Computed values

## NaLu$_{5}$C$_{2}$O$_{4}$ [C2/m, monoclinic]
DFT (r2SCAN) results
average volume per atom: 13.6 A^3/atom

## Cs3GeI3Br2 [Amm2]
DFT (r2SCAN) results
computed direct band gap: 1.98 eV

## TiTaNb$_{2}$ [Fm-3m, cubic]
DFT-PBE results
density ρ: 9.62 g cm⁻³
E$_{compound}$ − E$_{competing}$ phases: 40 meV atom⁻¹
cohesive energy (E$_{coh}$): 6.81 eV/atom
DOS(E$_{F}$): 2.00 per eV per atom

## RaCO3 [R3m]
hybrid DFT (HSE06) results
computed direct band gap: 6.07 eV